DFT results

When Pb2SbVO6 [Pmm2, #25] is calculated with MACE-MPA-0 (machine-learned potential), the cell volume V is 156.0 Å³ and the number of atoms in the cell is 10.

We ran r2SCAN on RuRhGa2 [Fm-3m, #225] and found that its cell volume V (16 atoms) is 215.0 Å³ and its volume per atom is 13.44 Å³.

We ran PW91 on ordered Cd0.5Hg0.5Se [P-4m2, #115] and found that its cell volume V is 121.2 Å³, its number of atoms in the cell is 4 and its volume per atom is 30.31 Å³.

We ran PBEsol on TiTa5NiPt [Pmm2] and found that its cell volume V is 129.8 Å³, its number of atoms in the cell is 8 and its volume per atom is 16.22 Å³.

When sodium lanthanum titanate [P4/mmm, #123] is calculated with MACE-MPA-0 (machine-learned potential), the cell volume V is 119.6 Å³, the number of formula units Z is 1 and the volume per atom is 11.96 Å³.

When Y3Ir4Ge13 [Pm-3n] is calculated with r2SCAN, the cell volume V is 726.0 Å³, the number of atoms in the cell is 40 and the volume per atom is 18.15 Å³.

When CoCuSi4 [R-3m, #166] is calculated with PBEsol, the cell volume V (hexagonal axes, Z = 3) is 242.0 Å³.

When TiNiSi4 [R-3m, #166] is calculated with PBE, the cell volume V (hexagonal axes, Z = 3) is 267.5 Å³.

We ran r2SCAN on Sr3Cu2Sn7 [Cmmm] and found that its cell volume V (24 atoms) is 637.4 Å³ and its volume per atom is 26.56 Å³.

When MoWSb3 [Cm, #8] is calculated with PET-MAD-S 1.6 (machine-learned potential), the cell volume V is 427.2 Å³ and the number of formula units Z is 4.

When Al6PAs4Sb [P3m1] is calculated with PET-OMat-S (machine-learned potential), the cell volume V is 289.2 Å³ and the number of formula units Z is 1.

We ran r2SCAN+U on Pb2FeVO6 [I4mm, #107] and found that its cell volume V (Z = 2) is 263.4 Å³.